| formula | space group | method | result |
|---|---|---|---|
| FeB-type MnB | - | SevenNet-0 (machine-learned potential) | unit-cell volume (8 atoms) 66.67 Å³ |
| fluorite-type PtAl₂ | No. 225 | PET-OMAD-S (machine-learned potential) | cell volume V 204.9 Å³; number of atoms in the cell 12; volume per atom 17.07 Å³ |
| Sr₅P₂O₂ | No. 57 | DFT-r2SCAN | unit cell volume 892.1 Å³; number of atoms in the cell 36 |
| AuCu2Zn | P4/mmm | PET-OMAD-S (machine-learned potential) | volume of the unit cell 53.04 Å³; number of atoms in the cell 4 |
| Ca₇Fe₂O₁₀ (calcium iron oxide) | No. 164 | r2SCAN+U | unit cell volume (Z = 1) 252.5 Å³ |
| Hg3S2Te | P3m1 | DFT-r2SCAN | unit cell volume (Z = 1) 174.2 Å³ |
| AcMg3Zn2 | P6/mmm | DFT-r2SCAN | conventional cell volume 141.6 Å³; number of atoms in the cell 6; volume per atom 23.60 Å³ |
| Mg2SiO4 | Fd-3m | HSEsol | volume of the conventional unit cell 514.1 Å³; number of atoms in the cell 56 |
| Cs₃In₂Br₉ (cesium indium bromide) | No. 194 | r2SCAN+rVV10 | unit cell volume (Z = 2) 973.0 Å³ |
| PbFe₂SnO₆ (lead iron tin oxide) | No. 146 | PET-OMat-S (machine-learned potential) | unit cell volume (hexagonal axes) 376.9 Å³; number of formula units Z 3; volume per atom 12.56 Å³ |
| AgAl₃₁O₄₈ (silver aluminum oxide) | No. 146 | DFT-r2SCAN | volume of the unit cell (hexagonal axes, 240 atoms) 2069 Å³ |
| Ga3PAs2 | C2/c | PET-OMat-S (machine-learned potential) | volume of the unit cell 450.8 Å³; number of atoms in the cell 24 |
| TaNbV2Al2 | Imm2 | DFT-r2SCAN | unit cell volume 185.6 Å³; number of formula units Z 2 |
| Sr₃Pt₈Sn intermetallic | No. 160 | DFT-r2SCAN | volume of the unit cell (hexagonal axes) 703.8 Å³; number of atoms in the cell 36 |
| cubic PbZrO₃ | No. 221 | DFT (LDA) | conventional cell volume 69.64 Å³; number of formula units Z 1 |
| Ni₇Pt₂B₈ (nickel platinum boride) | No. 12 | DFT-r2SCAN | volume of the unit cell (68 atoms) 599.8 Å³ |